Simulation summary

r²SCAN run on BiP4O12 (space group C2/c) (remark: may be too low, without LO-TO splitting) finished: high-frequency edge of the phonon DOS = 1194 1/cm
r²SCAN+U run on CaMnSbO6 (space group P-31c) (remark: may be too low, without LO-TO splitting) finished: high-frequency edge of the phonon DOS = 665 1/cm
r²SCAN run on Sr4Ti3IrO12 (space group P4/m) (remark: may be too low, without LO-TO splitting) finished: high-frequency edge of the phonon DOS = 831 1/cm
r²SCAN+rVV10 run on Tl2PbZrS4 (space group C2/c) finished: high-frequency edge of the phonon DOS = 319 1/cm, average phonon frequency = 140 1/cm, Θ_D from the first moment of the phonon DOS = 268 K, maximum phonon gap width Δω_max = 0 1/cm, ZPE = 26.0 meV atom⁻¹, constant-volume specific heat (Cv, 298 K) = 0.227 J/(g K)
r²SCAN+rVV10 run on BiAuO2 (space group P21/m) finished: high-frequency edge of the phonon DOS = 655 1/cm, highest LO phonon frequency at Γ = 655 1/cm, average phonon frequency = 249 1/cm, Θ_D from the first moment of the phonon DOS = 478 K, maximum phonon gap width Δω_max = 65 1/cm, ZPE = 46.3 meV atom⁻¹
r²SCAN+rVV10 run on CsRbAuSb (space group P21/m) finished: high-frequency edge of the phonon DOS = 185 1/cm, highest LO phonon frequency at Γ = 185 1/cm, average phonon frequency = 72 1/cm, Θ_D from the first moment of the phonon DOS = 137 K, maximum phonon gap width Δω_max = 26 1/cm, ZPE = 13.3 meV atom⁻¹
r²SCAN+rVV10 run on Cu2MnSiTe4 (space group I-42m) finished: high-frequency edge of the phonon DOS = 356 1/cm, highest LO phonon frequency at Γ = 356 1/cm, average phonon frequency = 148 1/cm, Θ_D from the first moment of the phonon DOS = 284 K, maximum phonon gap width Δω_max = 127 1/cm, ZPE = 27.5 meV atom⁻¹
r²SCAN+rVV10 run on Ag3VSeS3 (space group R3m) finished: high-frequency edge of the phonon DOS = 410 1/cm, highest LO phonon frequency at Γ = 407 1/cm, average phonon frequency = 186 1/cm, Θ_D from the first moment of the phonon DOS = 356 K, maximum phonon gap width Δω_max = 62 1/cm, ZPE = 34.5 meV atom⁻¹
r²SCAN run on LiH2PO4 (monolithium phosphate) (space group Pna21) finished: high-frequency edge of the phonon DOS = 3289 1/cm, highest LO phonon frequency at Γ = 3289 1/cm, average phonon frequency = 789 1/cm, Θ_D from the first moment of the phonon DOS = 1513 K, maximum phonon gap width Δω_max = 1336 1/cm, ZPE = 146.7 meV atom⁻¹
r²SCAN run on Nb10Si6C (space group P-31m) finished: high-frequency edge of the phonon DOS = 569 1/cm, average phonon frequency = 262 1/cm, Θ_D from the first moment of the phonon DOS = 503 K, maximum phonon gap width Δω_max = 122 1/cm, ZPE = 48.8 meV atom⁻¹, constant-volume specific heat (Cv, 298 K) = 0.329 J/(g K)
r²SCAN run on BaSnSi3O9 (space group P-6c2) finished: high-frequency edge of the phonon DOS = 1124 1/cm, average phonon frequency = 477 1/cm, Θ_D from the first moment of the phonon DOS = 915 K, maximum phonon gap width Δω_max = 138 1/cm, ZPE = 88.7 meV atom⁻¹, constant-volume specific heat (Cv, 298 K) = 0.474 J/(g K)
r²SCAN run on 4H-Ge (space group P63/mmc) finished: high-frequency edge of the phonon DOS = 296 1/cm, average phonon frequency = 191 1/cm, Θ_D from the first moment of the phonon DOS = 366 K, maximum phonon gap width Δω_max = 0 1/cm, ZPE = 35.4 meV atom⁻¹, constant-volume specific heat (Cv, 298 K) = 0.317 J/(g K); vs expt.: Ge (Fd-3m): Debye temperature 366 K (calorimetric, low-temperature limit)